First-principles data

Within GFN1-xTB (tight binding), trigonal WMo3S7Se (space group P3m1) (remark: doubtful: it relaxed to a cell whose proportions differ from the given one's by over 8%) is found to have a unit cell volume of 213.0 Å³, a number of atoms in the cell of 12 and a volume per atom of 17.75 Å³. Within PET-OMat-S (machine-learned potential), Sc4Ni2ZnGa (space group R-3m) is found to have a unit cell volume (hexagonal axes, 24 atoms) of 416.4 Å³ and a volume per atom of 17.35 Å³. Within r2SCAN+SOC, D023 Pd3In is found to have a unit cell volume (16 atoms) of 255.5 Å³. triclinic SrPS4 (space group P-1) was studied in DFT (PBEsol), where its unit cell volume equals 292.0 Å³ and its number of atoms in the cell equals 12. orthorhombic Y2Ru4Ge2AsP (space group Amm2) was studied in SOGGA, where its unit cell volume equals 331.6 Å³ and its number of formula units Z equals 2. orthorhombic PbF2 (lead fluoride) (space group P212121) was studied in DFT (PBE), where its unit cell volume (12 atoms) equals 244.3 Å³. Within r2SCAN+U+rVV10, triclinic iron vanadate is found to have a unit cell volume of 462.2 Å³ and a number of formula units Z of 6. Within rVV10, HfTiS4 (space group C2/c) is found to have a unit cell volume of 508.1 Å³ and a number of atoms in the cell of 24.